{"compound": "barium gallium tin selenide Ba4Ga4SnSe12", "space_group": "P-421c, tetragonal", "method": "r²SCAN+rVV10", "unit cell volume (42 atoms) [Å³]": 1211}